Calculated properties

Formula	Space group	Theory	E above hull [meV per atom]	Crystal binding energy relative to isolated atoms [eV per atom]	Crystal density [g/cc]	Formation enthalpy with spin-orbit coupling [eV per atom]
K1 S3 Tl1	#36	r²SCAN+rVV10	17	3.12	4.34	-0.593